Calculated properties

HfNb2O7 in Pa-3 by DFT-r2SCAN → total magnetic moment per atom 0.00 μ_B/atom
TaVMn in Imma by DFT-r2SCAN → total magnetic moment per atom 0.00 μ_B/atom
Cu2SnGeO6 in Pmm2 by DFT-PBEsol (remark: not the ground state) → total magnetic moment per atom 0.20 μ_B/atom
Hf2FeSi in Pmmn by TM → total magnetic moment per atom 0.17 μ_B/atom